tetragonal Hf2Pd9Zn (P4/mmm) by r²SCAN → colour CIELAB (L*) 81, colour CIELAB (a*) -1, colour CIELAB (b*) -3, colour CIELAB (C*) 3
tetragonal La2Pt4GeAs3 (P-4m2) by r²SCAN → colour CIELAB (L*) 74, colour CIELAB (a*) -1, colour CIELAB (b*) 2, colour CIELAB (C*) 2
tetragonal BaSr2MgO (P4/mmm) by r2SCAN+rVV10 → colour CIELAB (L*) 66, colour CIELAB (a*) 1, colour CIELAB (b*) -5, colour CIELAB (C*) 5
monoclinic La8ZnGa2 (C2/m) by r²SCAN → colour CIELAB (L*) 85, colour CIELAB (a*) 0.00, colour CIELAB (b*) 0.00, colour CIELAB (C*) 0.00
PrRh2Si2 (I4/mmm) by r²SCAN → colour CIELAB (L*) 75, colour CIELAB (a*) 2, colour CIELAB (b*) 11, colour CIELAB (C*) 11
orthorhombic CaSn2 (Cmmm) by r²SCAN → colour CIELAB (L*) 89, colour CIELAB (a*) 0.00, colour CIELAB (b*) 3, colour CIELAB (C*) 3
BaSrCa2Ag4 (R-3m) by r²SCAN → colour CIELAB (L*) 73, colour CIELAB (a*) -5, colour CIELAB (b*) -7, colour CIELAB (C*) 9
LaGa2 (I41/amd) by r²SCAN → colour CIELAB (L*) 74, colour CIELAB (a*) -1, colour CIELAB (b*) 0.00, colour CIELAB (C*) 1
Mg3Pd2Sn (P4/mmm) by r²SCAN → colour CIELAB (L*) 91, colour CIELAB (a*) -2, colour CIELAB (b*) 7, colour CIELAB (C*) 8
orthorhombic La4As2TeS (Imma) by r2SCAN+rVV10 → colour CIELAB (L*) 58, colour CIELAB (a*) -8, colour CIELAB (b*) -3, colour CIELAB (C*) 9
orthorhombic ReCoB (Pnma) by r²SCAN → colour CIELAB (L*) 83, colour CIELAB (a*) 0.00, colour CIELAB (b*) 7, colour CIELAB (C*) 7
hexagonal Y3PtIn3Si2 (P-62m) by r²SCAN → colour CIELAB (L*) 77, colour CIELAB (a*) 0.00, colour CIELAB (b*) -3, colour CIELAB (C*) 3
trigonal ScMgAu2Ga2 (P-3m1) by r²SCAN → colour CIELAB (L*) 75, colour CIELAB (a*) 3, colour CIELAB (b*) 0.00, colour CIELAB (C*) 3
tetragonal Ca2IrPt3Si4 (P-4m2) by r²SCAN → colour CIELAB (L*) 79, colour CIELAB (a*) 0.00, colour CIELAB (b*) 3, colour CIELAB (C*) 3
monoclinic CuAuTe (C2/m) by r2SCAN+rVV10 → colour CIELAB (L*) 73, colour CIELAB (a*) 0.00, colour CIELAB (b*) -1, colour CIELAB (C*) 1
tetragonal PtSi (P4/nmm) by r²SCAN → colour CIELAB (L*) 73, colour CIELAB (a*) 1, colour CIELAB (b*) 3, colour CIELAB (C*) 3
tetragonal Ca2CuSn (P4/mmm) by r²SCAN → colour CIELAB (L*) 81, colour CIELAB (a*) 3, colour CIELAB (b*) 12, colour CIELAB (C*) 12
AuSn2Sb2 (Pbam) by r2SCAN+rVV10 → colour CIELAB (L*) 89, colour CIELAB (a*) 0.00, colour CIELAB (b*) -1, colour CIELAB (C*) 1
tetragonal ZrNi2In5 (I4/mmm) by r²SCAN → colour CIELAB (L*) 78, colour CIELAB (a*) 1, colour CIELAB (b*) 0.00, colour CIELAB (C*) 1
trigonal Ti3NbIn2 (P-3m1) by r²SCAN → colour CIELAB (L*) 80, colour CIELAB (a*) -1, colour CIELAB (b*) 5, colour CIELAB (C*) 5
monoclinic La3Ga4Ge4 (P2/m) by r²SCAN → colour CIELAB (L*) 76, colour CIELAB (a*) 0.00, colour CIELAB (b*) -1, colour CIELAB (C*) 1
orthorhombic Pd2Au2Sn (Imma) by r²SCAN → colour CIELAB (L*) 79, colour CIELAB (a*) 1, colour CIELAB (b*) 6, colour CIELAB (C*) 6
trigonal Ca2YSe3 (P-3m1) by r2SCAN+rVV10 → colour CIELAB (L*) 31, colour CIELAB (a*) 5, colour CIELAB (b*) -20, colour CIELAB (C*) 20
Pt4ZnSi3 (Pm) by r²SCAN → colour CIELAB (L*) 74, colour CIELAB (a*) 1, colour CIELAB (b*) -2, colour CIELAB (C*) 2